Computed values

PBE+D3 gives praseodymium hexaboride (No. 221) a conventional cell volume (7 atoms) of 69.72 Å³ and a volume per atom of 9.960 Å³.

DFT-r2SCAN gives La2Rh4GeSb3 (P-4m2) a conventional cell volume (Z = 1) of 210.0 Å³ and a volume per atom of 21.00 Å³.

DFT-r2SCAN gives TiCoP (Pnma) a volume of the conventional unit cell of 143.9 Å³ and a number of atoms in the cell of 12.

SevenNet-l3i5 (machine-learned potential) gives C2NbV (No. 166) a unit cell volume (hexagonal axes) of 123.1 Å³, a number of formula units Z of 3 and a volume per atom of 10.26 Å³.

r²SCAN+U predicts that CuMgMn3O8 (C2/m) has a unit cell volume (Z = 2) of 285.5 Å³ and a volume per atom of 10.98 Å³.

MACE-MPA-0 (machine-learned potential) predicts that Ta5Hg (P4/mmm) has a volume of the unit cell (6 atoms) of 111.9 Å³ and a volume per atom of 18.65 Å³.

r²SCAN+D3(BJ)-ATM predicts that CuPtSrZn (No. 160) has a volume of the conventional unit cell (hexagonal axes) of 253.5 Å³, a number of atoms in the cell of 12 and a volume per atom of 21.12 Å³.

DFT (LDA) gives CdPbSe3Sn (No. 5) a cell volume V (12 atoms) of 305.3 Å³.

SevenNet-0 (machine-learned potential) gives GePd2Si (No. 99) a unit cell volume of 61.90 Å³ and a number of formula units Z of 1.

HISS gives ordered In0.4Ga0.4Al0.2As (No. 119) a unit cell volume of 490.8 Å³, a number of atoms in the cell of 20 and a volume per atom of 24.54 Å³.

PET-OMat-S (machine-learned potential) predicts that Ga6BAs3Sb4 (R3m) has a volume of the conventional unit cell (hexagonal axes) of 1076 Å³ and a number of formula units Z of 3.

SevenNet-l3i5 (machine-learned potential) predicts that Br6FeInV (No. 149) (remark: not the ground state) has a unit cell volume (9 atoms) of 275.7 Å³ and a volume per atom of 30.63 Å³.

PET-OMAD-S (machine-learned potential) gives rubidium chloride (No. 160) a cell volume V (hexagonal axes) of 419.3 Å³ and a number of formula units Z of 6.

r²SCAN+rVV10 predicts that Sn6SeS5 (C2/m) has a cell volume (24 atoms) of 589.0 Å³.

DFT-HSE06 gives CaFNbO3 (No. 33) a conventional cell volume of 311.0 Å³ and a number of atoms in the cell of 24.

SCAN gives ordered Mg0.25Cd0.75S (No. 215) a unit-cell volume of 195.5 Å³, a number of atoms in the cell of 8 and a volume per atom of 24.43 Å³.

DFT-r2SCAN predicts that Hf2NbRh6Zn3 (No. 71) has a conventional cell volume (Z = 2) of 358.4 Å³.

DFT-r2SCAN gives ScYAsBi (R3m) a volume of the unit cell (hexagonal axes, 12 atoms) of 308.9 Å³.

DFT-r2SCAN predicts that Al3Hf2Ir3Mg3Ti (No. 44) has a cell volume V (24 atoms) of 381.1 Å³.

MACE-MPA-0 (machine-learned potential) gives CuAsN2 (I-42d) a volume of the conventional unit cell of 185.5 Å³, a number of formula units Z of 4 and a volume per atom of 11.59 Å³.

DFT-PBEsol gives TaSbO5 (Cmmm) a unit-cell volume (28 atoms) of 529.7 Å³.

DFT-PBEsol predicts that Mg3Y (No. 139) has a volume of the conventional unit cell (Z = 4) of 389.1 Å³.

PET-OMat-S (machine-learned potential) gives Na2LiSbSe4 (I-4) a volume of the conventional unit cell of 461.7 Å³ and a number of formula units Z of 2.

PET-OMAD-S (machine-learned potential) predicts that CaSc2Se4 (No. 97) has a unit-cell volume of 361.0 Å³ and a number of formula units Z of 2.

r²SCAN+rVV10 gives MgCdTe2 (P-4m2) a conventional cell volume of 125.5 Å³ and a number of formula units Z of 1.

r²SCAN+rVV10+SOC predicts that PtZn2 (No. 164) has a unit cell volume of 43.01 Å³ and a number of atoms in the cell of 3.

r²SCAN+rVV10 predicts that C9H14AgN5S3 (No. 176) has a volume of the unit cell (64 atoms) of 624.6 Å³.

HSE12 predicts that Br2FrK (No. 166) has a unit cell volume (hexagonal axes, 12 atoms) of 529.5 Å³ and a volume per atom of 44.13 Å³.

DFT-PBEsol predicts that RuCo7 (P-6m2) has a volume of the unit cell of 85.51 Å³ and a number of formula units Z of 1.

DFT-HSE06 predicts that In5AlP6 (Pm) has a unit cell volume (12 atoms) of 296.5 Å³.

r²SCAN+U gives lead manganite (No. 146) a volume of the conventional unit cell (hexagonal axes) of 795.6 Å³ and a number of atoms in the cell of 60.

r²SCAN+rVV10 predicts that CrPd2Te6 (No. 12) has a volume of the conventional unit cell (18 atoms) of 483.1 Å³.